Computed values

Compound  Space group  Method  Result
potassium tetraperoxovanadate (K3V(O2)4)  I-42m, tetragonal  DFT-r2SCAN  modulus of rigidity (G) 19.9 GPa; tensile modulus 51.1 GPa; Poisson ratio 0.29; density ρ 2.88 g/cc; B 38.9 GPa; universal anisotropy 0.62
La3ZrO  Pm-3m, cubic  r2SCAN+rVV10  modulus of rigidity (G) 30.4 GPa; tensile modulus 79.1 GPa; Poisson ratio 0.30; density ρ 6.69 g/cc; B 66.0 GPa; universal anisotropy 0.12
ZnMnAl4Se8  C2, monoclinic  DFT-r2SCAN  modulus of rigidity (G) 24.2 GPa; tensile modulus 61.0 GPa; Poisson ratio 0.26; density ρ 4.14 g/cc; B 41.8 GPa; universal anisotropy 0.91
tristrontium aluminate (Sr3Al2O6)  P21, monoclinic  r2SCAN+rVV10  modulus of rigidity (G) 32 GPa; tensile modulus 85 GPa
HgMoS2  R3m, rhombohedral  r2SCAN+rVV10  modulus of rigidity (G) 20 GPa; tensile modulus 54 GPa
Sc3Ni4Sn2  P-3m1, trigonal  DFT-r2SCAN  modulus of rigidity (G) 46.1 GPa; tensile modulus 122 GPa; Poisson ratio 0.33; density ρ 7.12 g/cc; B 118 GPa; universal anisotropy 0.88
Zr6SiBi2  P-62m, hexagonal  DFT-r2SCAN  modulus of rigidity (G) 57.6 GPa; tensile modulus 147 GPa; Poisson ratio 0.28; density ρ 8.14 g/cc; B 112 GPa; universal anisotropy 0.09
Ba2InGa4Ge3  P-4m2, tetragonal  DFT-r2SCAN  modulus of rigidity (G) 22.2 GPa; tensile modulus 58.2 GPa; Poisson ratio 0.31; density ρ 6.16 g/cc; B 51.9 GPa; universal anisotropy 2.0
CuTi2Se4  Fd-3m, cubic  DFT-r2SCAN  modulus of rigidity (G) 31.6 GPa; tensile modulus 84.1 GPa; Poisson ratio 0.33; density ρ 5.42 g/cc; B 82.1 GPa; universal anisotropy 0.13
Sm2Fe3Si5  P4/mnc, tetragonal  DFT-r2SCAN  modulus of rigidity (G) 98.3 GPa; tensile modulus 233 GPa; Poisson ratio 0.19; density ρ 6.65 g/cc; B 123 GPa; universal anisotropy 0.16
C6H7N2NaO6  P-1  r2SCAN+rVV10  modulus of rigidity (G) 10.4 GPa; tensile modulus 27.2 GPa; Poisson ratio 0.31; density ρ 1.76 g/cc; B 21.6 GPa; universal anisotropy 1.6
YbPdIn4  Cmcm, orthorhombic  DFT-r2SCAN  modulus of rigidity (G) 26.8 GPa; tensile modulus 70.8 GPa; Poisson ratio 0.32; density ρ 8.82 g/cc; B 65.4 GPa; universal anisotropy 0.93